| Compound | Symmetry | Theory | Remark | Result |
|---|---|---|---|---|
| Mg4SnBi | C2/m | r²SCAN | - | absorption of a small sphere in water (400 to 700 nm) 8.9 μm²/μm³; absorption of a small sphere in water (700 to 1350 nm) 8.3 μm²/μm³ |
| GaSm2Ge (10-1) | P21/m | RPBE | on (10−1), C next to Ga and Sm, O to Sm | barrier to splitting adsorbed CO2 in RPBE 0.86 eV; transition-state energy for splitting CO2 in RPBE -0.76 eV |